DFT results

DFT-HSE06 predicts that tetragonal perovskite strontium tantalum oxynitride has a cell volume of 257.6 Å³ and a number of formula units Z of 4. DFT (LDA) gives MnFe2Cd (space group P4/mmm) (remark: doubtful) a cell volume (4 atoms) of 49.42 Å³. r2SCAN+rVV10 predicts that Pb3SnSe3I2 (space group R3m, no. 160) has a cell volume (hexagonal axes) of 881.0 Å³, a number of formula units Z of 3 and a volume per atom of 32.63 Å³. DFT (LDA) predicts that Hf2NTe (space group Pmm2) has a cell volume of 67.67 Å³ and a number of atoms in the cell of 4. DFT-r2SCAN predicts that cadmium diarsenide (space group Pna21, no. 33) has a cell volume (Z = 4) of 329.6 Å³ and a volume per atom of 27.47 Å³. HSEsol gives LiMg2AlTe4 (space group I-4, no. 82) a cell volume (16 atoms) of 495.8 Å³. MACE-MPA-0 (machine-learned potential) gives Ta3MoW2C3 (space group P3m1, no. 156) a cell volume (9 atoms) of 118.5 Å³. r2SCAN+rVV10 gives Cu2MnGeS4 (space group I-4, no. 82) a cell volume (Z = 2) of 300.0 Å³. DFT-r2SCAN gives CaFe2SnO6 (space group C2/c) a cell volume of 508.4 Å³ and a number of atoms in the cell of 40. DFT-HSE06 gives K5CuAs2 (space group R-3m, no. 166) a cell volume (hexagonal axes) of 753.2 Å³ and a number of formula units Z of 3. DFT-r2SCAN gives NbO2 (space group P21/c) a cell volume (12 atoms) of 140.6 Å³. r2SCAN+rVV10 gives C30H32N4O2S2 (space group P-1, no. 2) a cell volume of 646.1 Å³ and a number of atoms in the cell of 70. PBE+D3(BJ) gives Ta3MoS5Se3 (space group Cm, no. 8) a cell volume of 466.3 Å³ and a number of atoms in the cell of 24. PBE+U predicts that CsCaVF7 (space group Cmcm) has a cell volume of 650.0 Å³, a number of formula units Z of 4 and a volume per atom of 16.25 Å³. DFT (LDA) gives AlB2-type hafnium diboride a cell volume (Z = 1) of 28.58 Å³ and a volume per atom of 9.527 Å³. DFT-PBEsol gives Sc4Zr2Al2SiC (space group I4/mmm, no. 139) a cell volume (20 atoms) of 409.4 Å³ and a volume per atom of 20.47 Å³. HISS+SOC gives ScPtGa (space group P63/mmc, no. 194) a cell volume (6 atoms) of 101.4 Å³ and a volume per atom of 16.91 Å³. r2SCAN+D4 gives InGa3As2P2 (space group Amm2, no. 38) a cell volume of 361.1 Å³ and a number of formula units Z of 2. rev-vdW-DF2 predicts that LaCuSb (space group P-6m2, no. 187) has a cell volume of 73.68 Å³, a number of formula units Z of 1 and a volume per atom of 24.56 Å³. DFT-r2SCAN gives GaAlTe2Se (space group Cc) a cell volume of 609.7 Å³ and a number of atoms in the cell of 20. OFR2 predicts that Hf3Ti2NbCoSb2 (space group Amm2, no. 38) has a cell volume (Z = 2) of 336.3 Å³ and a volume per atom of 18.68 Å³. DFT-r2SCAN gives Sc2TiIr5B2 (space group P4/mbm, no. 127) a cell volume of 272.2 Å³, a number of formula units Z of 2 and a volume per atom of 13.61 Å³. DFT-r2SCAN predicts that As (space group Im-3m) has a cell volume of 37.39 Å³, a number of atoms in the cell of 2 and a volume per atom of 18.70 Å³. r2SCAN+D4 gives IrC2O2Cl3 (space group C2/m) a cell volume (Z = 4) of 623.4 Å³.